Simulation summary

According to r²SCAN+rVV10, Cs3AsTe4 (space group Pnma) has a volume of 45.0 Å³ per atom.